DFT results

NbAu7 (#225)
functional: DFT (PBEsol)
cell volume (Z = 4): 549.1 Å³

In2CO (#166)
functional: DFT (PBEsol)
volume of the unit cell (hexagonal axes): 352.6 Å³
number of atoms in the cell: 24
volume per atom: 14.69 Å³

LaSeO3F (#2)
functional: r2SCAN meta-GGA
volume of the unit cell (12 atoms): 233.7 Å³

LuScTa2O8 (#3)
functional: DFT (PBEsol)
unit-cell volume (Z = 1): 143.9 Å³
volume per atom: 11.99 Å³

Ni4Pd (#71)
functional: PET-OMat-S (machine-learned potential)
conventional cell volume (Z = 2): 117.7 Å³

WPdNi2Ge2 (#99)
functional: HSE06 hybrid DFT
conventional cell volume: 80.77 Å³
number of atoms in the cell: 6

BaZn2O3 (Immm)
functional: r2SCAN meta-GGA
unit cell volume: 159.3 Å³
number of formula units Z: 2

BaNiO3-type BaTiSe3
functional: DFT (PBEsol)
unit cell volume: 247.0 Å³
number of atoms in the cell: 10

Pt5Cd2AlSi7 (Imm2)
functional: r2SCAN meta-GGA
cell volume V: 508.8 Å³
number of atoms in the cell: 30

Cu2AlInO4 (#166)
functional: HSE06 hybrid DFT
cell volume V (hexagonal axes): 567.7 Å³
number of formula units Z: 6

alpha-La2S3
functional: r2SCANh
volume of the conventional unit cell: 504.6 Å³
number of formula units Z: 4

Cd5SSe4 (#82)
functional: r2SCAN meta-GGA
cell volume: 562.3 Å³
number of formula units Z: 2
volume per atom: 28.11 Å³

SbAsN6 (#146)
functional: PET-OMAD-S (machine-learned potential)
cell volume (hexagonal axes): 281.5 Å³
number of formula units Z: 3

ordered In0.5Al0.5F2 (#20)
functional: DFT (PBE)
volume of the unit cell: 571.0 Å³
number of atoms in the cell: 24

CsSnIBr2 (Pmc21)
functional: r2SCAN+rVV10
unit cell volume: 402.4 Å³
number of formula units Z: 2

MnSiO3 (#15)
functional: r2SCAN+U
unit cell volume (40 atoms): 464.4 Å³
volume per atom: 11.61 Å³

ZrTaPdZn (#99)
functional: MACE-MPA-0 (machine-learned potential)
unit-cell volume (Z = 1): 69.40 Å³
volume per atom: 17.35 Å³

SrAgLiGe2 (I-4m2)
functional: r2SCAN meta-GGA
conventional cell volume: 211.5 Å³
number of atoms in the cell: 10

Sc3As2Se (#71)
functional: AM05
conventional cell volume: 239.6 Å³
number of atoms in the cell: 12

TaRhCu (#107)
functional: DFT (PBEsol)
cell volume V (Z = 2): 86.29 Å³

WNi3 (#194)
functional: r2SCAN-L
unit cell volume: 94.83 Å³
number of atoms in the cell: 8
volume per atom: 11.85 Å³

LiCN2H (#146)
functional: r2SCAN meta-GGA
unit cell volume (hexagonal axes): 426.2 Å³
number of atoms in the cell: 45

W3Ge (#139)
functional: r2SCAN+rVV10
unit cell volume (16 atoms): 262.2 Å³

BaVO3 (#221)
functional: WC
unit cell volume: 59.81 Å³
number of formula units Z: 1

Sr6NiPt (#149)
functional: DFT (PBEsol)
unit cell volume (8 atoms): 316.6 Å³

CuInSnO4 (#74)
functional: DFT (PBEsol)
unit cell volume: 355.5 Å³
number of formula units Z: 4
volume per atom: 12.70 Å³

CaMg3 (P63/mmc)
functional: mBEEF
unit cell volume: 216.0 Å³
number of formula units Z: 2
volume per atom: 27.00 Å³

TlY2CuO4 (#166)
functional: r2SCAN meta-GGA
unit-cell volume (hexagonal axes): 388.8 Å³
number of formula units Z: 3

MgSnSi2O7 (#5)
functional: SevenNet-l3i5 (machine-learned potential)
volume of the conventional unit cell (Z = 2): 256.0 Å³

Hg3Ag (#65)
functional: r2SCAN+SOC
cell volume V: 175.0 Å³
number of formula units Z: 2

Ti5RuFe4 (#123)
functional: BEEF-vdW
volume of the unit cell: 132.7 Å³
number of atoms in the cell: 10

WRu2Co3 (#156)
functional: MACE-MPA-0 (machine-learned potential)
unit cell volume (Z = 1): 77.70 Å³
volume per atom: 12.95 Å³